- Na2CuH3 (Cmce), self-trapped hole: DFT (r2SCAN) trapping energy 0.16 eV
- cubic CsK2Sb, hole self-trapping: r²SCAN+rVV10 (remark: no self-trapped carrier was found) trapping energy 0.00 eV